DFT results

We ran r2SCAN+rVV10 on In3PS3 (space group Pmn21) (remark: without LO-TO splitting) and found that its highest optical phonon frequency at Γ is 378 cm^-1.
We ran GGA-PBEsol on orthorhombic Ga5N2As3 (space group #44) (remark: without LO-TO splitting) and found that its highest optical phonon frequency at Γ is 548 cm^-1.